Simulation summary

## low-cristobalite gallium(III) phosphate
r²SCAN results
formation energy: -2.31 eV/atom
experiment: GaPO4 (trigonal, P3121): formation enthalpy -1413 kJ/mol

## Cr2 In1 Na3 Se6 (space group C2/m)
r²SCAN results
formation energy: -1.06 eV/atom

## F6 In1 Mo1 Sr1 (space group P-31c)
r2SCAN+U results
formation energy: -2.99 eV/atom

## CaMnO(SeO3) (space group P212121)
r2SCAN+U results
formation energy: -2.00 eV/atom

## Cu1 In1 Mo2 O8 (space group C2/c)
r²SCAN results
formation energy: -1.86 eV/atom

## Ir1 Rh6 Ti1 (space group Fm-3m)
r²SCAN results
formation energy: -0.37 eV/atom

## Pb4V2O4(Se2O5)(SeO3)4 (space group Fdd2)
optB88-vdW results
formation energy: -1.41 eV/atom

## As1 F11 H1 N1 S1 Xe1 (space group P-1)
r2SCAN+rVV10 results
formation energy: -1.59 eV/atom

## K12 O6 W1 (space group P2<sub>1</sub>/c)
r²SCAN results
formation energy: -1.26 eV/atom

## Al3 Au1 Sc2 (space group Pmm2)
PBEsol results
formation energy: -0.61 eV/atom

## Al1 O5 Sb1 Sr2 (space group P2<sub>1</sub>)
r²SCAN results
formation energy: -2.71 eV/atom

## CsDyZnTe3 (space group Cmcm)
LAK results
formation energy: -1.24 eV/atom